Computed values

PtIrSr2Si2 [P-4m2] was studied in optPBE-vdW (remark: doubtful: it includes the strain energy of another functional's geometry), where its E_mix (ref. SrIrSi and SrPtSi, both P4/nmm) equals -0.457 meV atom⁻¹.